Simulation summary

With r²SCAN, against HSE06's band edges, we obtain for a hydrogen interstitial defect ($\mathrm{H_{i}}$) in NaBC (P6$_3$/mmc) a defect donor level below the conduction band edge of 0.61 eV, a depth ΔE of the deepest defect level from the closer of E$_c$ and E$_v$ of 0.61 eV, an acceptor transition level relative to the valence band maximum of 0.86 eV and a defect formation energy of interstitial hydrogen in the +1 charge state for E$_F$ at the top of the valence band of 1.42 eV.